Computed values

Cd2SnSiAs4 (I-4), (102)-oriented surface
functional: r2SCAN+rVV10
surface energy γ: 0.74 J m⁻²

Ca3Rh2Bi3 (Cmcm)
functional: Meep, on r2SCAN+rVV10
dense-line contrast of the mask: 95.0 %
best focus (BF) difference between two pitches on the photomask: 7.4 nm

chalcopyrite BeGeN2
functional: r2SCAN+U
bulk modulus K: 209 GPa

SrIrSn2Ge (I4mm)
functional: r²SCAN
shear modulus G: 33.0 GPa
E: 86.5 GPa
Poisson's ratio: 0.31
calculated density: 8.20 g/cm3
bulk modulus of elasticity: 76.9 GPa
A^U: 0.05

P-4m2 AlInAs2(100) [zincblende (110)] on P-3m1 La2O2Se(01-11)
functional: r2SCAN+rVV10 with HSE06 band edges
band offset VBM(AlInAs2) − VBM(La2O2Se): 1.62 eV
band offset CBM(AlInAs2) − CBM(La2O2Se): -0.25 eV

Fe2ZrI8 (C2/m)
functional: r2SCAN+U+rVV10
me* along b: 9.0 m_e
effective mass mn* for electrons 3° away from the a axis: 22 m_e

Li(H2SeO3)(HSeO3) (Pc)
functional: r²SCAN
closest H–O contact distance: 0.99 Å
closest Se–O contact distance: 1.65 Å
closest Li–O contact distance: 2.08 Å

ThMn12-type TiBe12
functional: PBE0
E_f: -0.15 eV/atom